Computed values

| crystal | symmetry | functional | remark | result |
|---|---|---|---|---|
| La2Co4SiGeN2 | #38 | DFT (PBEsol) | another spin order may be lower | total spin moment per formula unit 1.48 μB |
| Ta2SiO7 | #4 | r2SCAN+rVV10 | - | total spin moment 0.00 μB per formula unit |
| LiPdSn2 | #225 | r2SCAN+rVV10 | - | magnetic moment 0.00 μB/formula unit |
| RbCaIrH6 | R3m | r2SCAN meta-GGA | - | net moment 0.00 μB/formula unit |